First-principles data

r2SCAN meta-GGA gives CsSr2OsO5 in Immm a net magnetic moment of 0.00 μB/atom.
HSE06 hybrid DFT gives copper(II) molybdate-III in P-1, triclinic (remark: not the ground state; doubtful: two programs disagree under PBEsol) a net magnetic moment of 0.17 μB/atom.
r2SCAN meta-GGA predicts that Cr2 Si2 Th1 in I4/mmm, tetragonal has a net magnetic moment of 0.00 μB/atom.
r2SCAN meta-GGA predicts that Fe1 Pt2 V2 in C2/m, monoclinic has a net magnetic moment of 0.09 μB/atom.